DFT results

N12 run on ZnHg4SeTe4 (space group R3m) finished: volume of the unit cell (hexagonal axes, 30 atoms) = 983.2 Å³
r2SCAN run on Cd4SSeTe2 (space group C2/m) finished: volume of the unit cell = 399.0 Å³, number of formula units Z = 2
PBEsol run on SnAg2GeBr6 (space group R3) finished: volume of the unit cell (hexagonal axes) = 864.2 Å³, number of atoms in the cell = 30
PET-MAD-S 1.6 (machine-learned potential) run on Si5Ge3C2 (space group Cm) finished: volume of the unit cell (20 atoms) = 328.1 Å³, volume per atom = 16.41 Å³
r2SCAN+U run on VMnO4 (space group Cc) finished: volume of the unit cell = 252.2 Å³, number of formula units Z = 4
r2SCAN run on KV4O8 (space group I4/m) finished: volume of the unit cell = 287.6 Å³, number of atoms in the cell = 26
r2SCAN run on γ-AgMgSb finished: volume of the unit cell = 275.5 Å³, number of formula units Z = 4
r2SCAN+rVV10 run on Co2Sb2Se5 (space group P21/m) finished: volume of the unit cell = 398.9 Å³, number of formula units Z = 2
SevenNet-0 (machine-learned potential) run on MnMoWNb (space group Imm2) finished: volume of the unit cell = 123.2 Å³, number of atoms in the cell = 8
HSE06 run on AlCd4Ca5 (space group P4/mmm) finished: volume of the unit cell (10 atoms) = 282.2 Å³
r2SCAN run on Ti3B2 (space group P4/mbm) finished: volume of the unit cell (10 atoms) = 117.4 Å³
MACE-MPA-0 (machine-learned potential) run on ZnAgMg (space group Imma) finished: volume of the unit cell (Z = 4) = 216.6 Å³, volume per atom = 18.05 Å³
HISS run on BaMgAg2In (space group I-4m2) finished: volume of the unit cell (Z = 2) = 272.3 Å³
PET-OMAD-S (machine-learned potential) run on D022-Ga3Ti finished: volume of the unit cell = 121.7 Å³, number of atoms in the cell = 8
rVV10 run on C4H6Se2 (space group P21/c) finished: volume of the unit cell = 608.5 Å³, number of formula units Z = 4
PBEsol run on BeKSb (space group P63/mmc) finished: volume of the unit cell = 162.6 Å³, number of atoms in the cell = 6, volume per atom = 27.09 Å³